DFT results

compound  symmetry  method  result
SrZnInGa2  Imm2, no. 44  HISS  volume of the conventional unit cell (10 atoms) 222.8 Å³; volume per atom 22.28 Å³
CoNiCu4  P2/m, no. 10  r²SCAN  volume of the conventional unit cell 67.12 Å³; number of atoms in the cell 6; volume per atom 11.19 Å³
MgCdZn2Se4  Pm  PET-MAD-S 1.6 (machine-learned potential)  volume of the conventional unit cell 200.7 Å³; number of atoms in the cell 8; volume per atom 25.09 Å³
Cs2LiAmBr6  Fm-3m, no. 225  r2SCAN+rVV10  volume of the conventional unit cell 1356 Å³; number of atoms in the cell 40; volume per atom 33.89 Å³
TaNO  C2/m, no. 12  GGA-PBEsol  volume of the conventional unit cell (24 atoms) 319.4 Å³; volume per atom 13.31 Å³
CoPdZn2N  P4/mmm  r²SCAN  volume of the conventional unit cell (Z = 1) 60.46 Å³
PaUOs4  F-43m, no. 216  r²SCAN  volume of the conventional unit cell (24 atoms) 428.4 Å³; volume per atom 17.85 Å³
K3Nb(O2)4  I-42m  r2SCAN+rVV10  volume of the conventional unit cell (Z = 2) 349.9 Å³